Computed values

At the r²SCAN+U level, cubic double perovskite Sr2CrSbO6 shows an electron density-of-states effective mass of 0.58 mₑ, a N_c at 300 K of 1.1e+19 cm^-3, a CB1–CB2 separation within the CBM spin channel of 0.43 eV, a hole effective mass m_h* of 2.5 mₑ, a hole DOS mass m_dh of 3.8 mₑ and a hole effective density of states (Nv) at 300 K of 1.9e+20 cm^-3.

According to r²SCAN+rVV10, Ge2BrCl3 (C2/m) has an electron density-of-states effective mass of 0.67 mₑ, a N_c at 300 K of 1.4e+19 cm^-3, a CB1–CB2 separation of 0.39 eV, a hole effective mass m_h* of 2.2 mₑ, a hole DOS mass m_dh of 2.9 mₑ and a hole effective density of states (Nv) at 300 K of 1.3e+20 cm^-3.

According to r2SCAN meta-GGA, BaMg2Hf2O7 (I4/mmm, #139) has an electron density-of-states effective mass of 0.97 mₑ, a N_c at 300 K of 2.4e+19 cm^-3, a CB1–CB2 separation of 0.01 eV, a hole effective mass m_h* of 1.9 mₑ, a hole DOS mass m_dh of 4.2 mₑ and a hole effective density of states (Nv) at 300 K of 2.2e+20 cm^-3.

At the r²SCAN+rVV10 level, CuF2·2H2O (C2/m, #12) shows an electron density-of-states effective mass of 21 mₑ, a N_c at 300 K of 2.4e+21 cm^-3, a CB1–CB2 separation within the CBM spin channel of 2.74 eV, a hole effective mass m_h* of 18 mₑ, a hole DOS mass m_dh of 15 mₑ and a hole effective density of states (Nv) at 300 K of 1.5e+21 cm^-3.

According to r²SCAN+U, MgTi3V5O16 (P1, #1) has an electron density-of-states effective mass of 3.0 mₑ, a N_c at 300 K of 1.3e+20 cm^-3, a CB1–CB2 separation within the CBM spin channel of 0.20 eV, an energy separation to the opposite-spin conduction band minimum of 0.61 eV, a hole effective mass m_h* of 19 mₑ and a hole DOS mass m_dh of 11 mₑ.

According to r2SCAN meta-GGA, Bi2GeO5 (C2/c, #15) has an electron density-of-states effective mass of 1.2 mₑ, a N_c at 300 K of 3.4e+19 cm^-3, a CB1–CB2 separation of 0.30 eV, a hole effective mass m_h* of 6.7 mₑ, a hole DOS mass m_dh of 13 mₑ and a hole effective density of states (Nv) at 300 K of 1.1e+21 cm^-3.

According to r2SCAN meta-GGA, Ca2LaCu2GaO7 (Ima2, #46) has an electron density-of-states effective mass of 1.5 mₑ, a N_c at 300 K of 4.8e+19 cm^-3, a CB1–CB2 separation within the CBM spin channel of 0.00 eV, a hole effective mass m_h* of 0.68 mₑ, a hole DOS mass m_dh of 2.2 mₑ and a hole effective density of states (Nv) at 300 K of 7.9e+19 cm^-3.

At the r²SCAN+rVV10 level, Li3Pu2Br8 (P-1, #2) shows an electron density-of-states effective mass of 16 mₑ, a N_c at 300 K of 1.6e+21 cm^-3, a CB1–CB2 separation within the CBM spin channel of 0.30 eV, an energy separation to the opposite-spin conduction band minimum of 1.83 eV, a hole DOS mass m_dh of 15 mₑ and a hole effective density of states (Nv) at 300 K of 1.5e+21 cm^-3.

According to r²SCAN+U, SrCo4O8 (C2/m) has an electron density-of-states effective mass of 8.9 mₑ, a N_c at 300 K of 6.7e+20 cm^-3, a CB1–CB2 separation within the CBM spin channel of 0.38 eV, a hole effective mass m_h* of 4.0 mₑ, a hole DOS mass m_dh of 5.8 mₑ and a hole effective density of states (Nv) at 300 K of 3.5e+20 cm^-3.

At the r²SCAN+rVV10 level, Fr2Te (Fm-3m, #225) shows an electron density-of-states effective mass of 0.28 mₑ, a N_c at 300 K of 3.7e+18 cm^-3, a CB1–CB2 separation of 1.96 eV, a hole effective mass m_h* of 2.3 mₑ, a hole DOS mass m_dh of 8.8 mₑ and a hole effective density of states (Nv) at 300 K of 6.6e+20 cm^-3.

At the r²SCAN+rVV10 level, C11H10O2 (P21, #4) shows an electron density-of-states effective mass of 4.5 mₑ, a N_c at 300 K of 2.4e+20 cm^-3, a CB1–CB2 separation of 0.15 eV, a hole effective mass m_h* of 6.4 mₑ, a hole DOS mass m_dh of 8.1 mₑ and a hole effective density of states (Nv) at 300 K of 5.8e+20 cm^-3.

According to r2SCAN meta-GGA, AmI3O9 (P21/c, #14) has an electron density-of-states effective mass of 13 mₑ, a N_c at 300 K of 1.1e+21 cm^-3, a CB1–CB2 separation within the CBM spin channel of 0.00 eV, an energy separation to the opposite-spin conduction band minimum of 1.59 eV, a hole DOS mass m_dh of 14 mₑ and a hole effective density of states (Nv) at 300 K of 1.3e+21 cm^-3.

At the r²SCAN+rVV10 level, defect chalcopyrite CdAl2Te4 (I-4) shows an electron density-of-states effective mass of 0.46 mₑ, a N_c at 300 K of 7.7e+18 cm^-3, a CB1–CB2 separation of 0.27 eV, a hole effective mass m_h* of 0.81 mₑ, a hole DOS mass m_dh of 2.1 mₑ and a hole effective density of states (Nv) at 300 K of 7.4e+19 cm^-3.

At the r²SCAN+U level, MnIn2TeO8 (Cmmm, #65) shows an electron density-of-states effective mass of 5.4 mₑ, a N_c at 300 K of 3.1e+20 cm^-3, a CB1–CB2 separation within the CBM spin channel of 0.61 eV, a hole effective mass m_h* of 3.1 mₑ, a hole DOS mass m_dh of 2.8 mₑ and a hole effective density of states (Nv) at 300 K of 1.2e+20 cm^-3.

At the r2SCAN meta-GGA level, Ag2WTe4O12 (C2/c, #15) shows an electron density-of-states effective mass of 8.1 mₑ, a N_c at 300 K of 5.8e+20 cm^-3, a CB1–CB2 separation of 0.00 eV, a hole effective mass m_h* of 12 mₑ, a hole DOS mass m_dh of 12 mₑ and a hole effective density of states (Nv) at 300 K of 1e+21 cm^-3.

According to r2SCAN meta-GGA, ZnO (P42/mnm) has an electron density-of-states effective mass of 0.21 mₑ, a N_c at 300 K of 2.4e+18 cm^-3, a CB1–CB2 separation of 4.50 eV, a hole effective mass m_h* of 1.0 mₑ, a hole DOS mass m_dh of 1.4 mₑ and a hole effective density of states (Nv) at 300 K of 4e+19 cm^-3. Experimentally, ZnO (wurtzite, P63mc) has a hole mass of 0.59 m_e (single value).